DFT results

| formula | space group | method | specific heat capacity at constant volume c_V (T = 298 K) [J/g·K] |
|---|---|---|---|
| tellurium trioxide (TeO3) | P6322, No. 182 | r²SCAN | 0.403 |
| Ba3MgPtO6 | R-3c | r²SCAN | 0.315 |
| lithium calcium gallium nitride LiCaGaN2 | P21/c, No. 14 | r²SCAN | 0.657 |
| strontium lanthanum hafnium oxide SrLa2HfO6 | R3, No. 146 | r²SCAN | 0.327 |